TiPtSi (titanium platinum silicide) in Pnma by PBEsol+DMFT → electronic heat capacity coefficient 1.305 mJ/(mol K²)
CrFeSi2 in Fm-3m by PBEsol+DMFT → electronic heat capacity coefficient 17.468 mJ/(mol K²)
Ta3V3Se4 (tantalum vanadium selenide) in Amm2 by PBEsol+DMFT → electronic heat capacity coefficient 21.27 mJ/(mol K²)
Ni-Pd-In compound NiPdIn4 in P4/mmm by PBEsol+DMFT → electronic heat capacity coefficient 6.378 mJ/(mol K²)
Co3Ni3GeSi5 in Pmm2, -1% biaxial strain in the (001) plane by PBEsol+DMFT → electronic heat capacity coefficient 30.24 mJ/(mol K²)
Co-Ag compound Co7Ag in Fmm2, +1% (001) biaxial strain by PBEsol+DMFT → electronic heat capacity coefficient 165.20 mJ/(mol K²)
YMnNiP2 (yttrium manganese nickel phosphide) in I-4m2 by PBEsol+DMFT → electronic heat capacity coefficient 18.835 mJ/(mol K²)
ZrTa2VSi2 in Cm by PBEsol+DMFT → electronic heat capacity coefficient 13.116 mJ/(mol K²)
Ba3TaNbTiO9 in P3m1 by PBEsol+DMFT → electronic heat capacity coefficient 16.52 mJ/(mol K²)
LaCoSiP in P4/nmm by PBEsol+DMFT → electronic heat capacity coefficient 11.636 mJ/(mol K²)
MnP-type PdSi in Pnma, at 4.5 GPa by PBEsol+DMFT → electronic heat capacity coefficient 1.108 mJ/(mol K²)
NbWS2Se2 in C2/m, ultrathin sheet, 2-layer-thick film by PBEsol+DMFT → electronic heat capacity coefficient 6.732 mJ/(mol K²)
CrRu4 in I4/m by PBEsol+DMFT → electronic heat capacity coefficient 19.325 mJ/(mol K²)
Ta3Nb3Pt2 in R32 by PBEsol+DMFT → electronic heat capacity coefficient 26.120 mJ/(mol K²)
Zr2Fe2RhPdAl2 in P-4m2, lattice fixed to that of Ti2Fe2RhPdAl2 by PBEsol+DMFT → electronic heat capacity coefficient 11.568 mJ/(mol K²)
Ti-Co compound TiCo in Pm-3m by PBEsol+DMFT → electronic heat capacity coefficient 9.694 mJ/(mol K²)
Lu-Ti-Zn compound Lu5TiZn6 in Immm by PBEsol+DMFT (remark: doubtful: the result may owe much to the strain of another method's geometry) → electronic heat capacity coefficient 41.03 mJ/(mol K²)
Sc-Pd-Zn compound ScPd5Zn4 in P4/mmm, (110) facet, 9.0 Å slab by PBEsol+DMFT → electronic heat capacity coefficient 6.36 mJ/(mol K²)
Pt2Co3In3 in P-62m by PBEsol+DMFT → electronic heat capacity coefficient 210.32 mJ/(mol K²)
Fe3Si4 in C2/m, (001) surface, 13.3 Å film by PBEsol+DMFT → electronic heat capacity coefficient 37.359 mJ/(mol K²)
Ni-Al compound Ni2Al3 in I4/mmm, uniaxial strain ε = -2.4% along [100] by PBEsol+DMFT → electronic heat capacity coefficient 3.115 mJ/(mol K²)
MoSiO2 in P3m1, at 2 GPa by PBEsol+DMFT → electronic heat capacity coefficient 3.228 mJ/(mol K²)
Co-Pt-Ni-Pd compound Co3Pt6Ni2Pd in P-1 by PBEsol+DMFT → electronic heat capacity coefficient 284.5 mJ/(mol K²)
BaCu3O4 (barium copper oxide) in Cmmm by PBEsol+DMFT → electronic heat capacity coefficient 22.408 mJ/(mol K²)
MgNiP (magnesium nickel phosphide) in P4/nmm, (100) facet, 5.6 Å slab by PBEsol+DMFT → electronic heat capacity coefficient 6.702 mJ/(mol K²)
ZrTa2MoB4 (zirconium tantalum molybdenum boride) in Pmm2 by PBEsol+DMFT → electronic heat capacity coefficient 4.024 mJ/(mol K²)
Ba-La-Co-Cu compound Ba3La6CoCu2 in P-31m by PBEsol+DMFT → electronic heat capacity coefficient 33.01 mJ/(mol K²)
Ta2W3Ti2 in R-3m by PBEsol+DMFT → electronic heat capacity coefficient 22.519 mJ/(mol K²)
VNbCN in C2/m by PBEsol+DMFT → electronic heat capacity coefficient 4.476 mJ/(mol K²)
NaTiSe2 in I-4m2 by PBEsol+DMFT → electronic heat capacity coefficient 19.800 mJ/(mol K²)
ZrTiAs (zirconium titanium arsenide) in I4/mmm, (100) facet, 3.7 Å slab by PBEsol+DMFT → electronic heat capacity coefficient 13.311 mJ/(mol K²)
Ta3NbC2N2 in Pmm2 by PBEsol+DMFT → electronic heat capacity coefficient 9.712 mJ/(mol K²)